DFT results

InNi4Ti3 (space group P4/mmm, no. 123); r²SCAN; conventional cell volume 110.2 Å³; number of atoms in the cell 8; volume per atom 13.78 Å³
AlZn2Cu (space group Pmmn, no. 59); r²SCAN; conventional cell volume (Z = 2) 108.6 Å³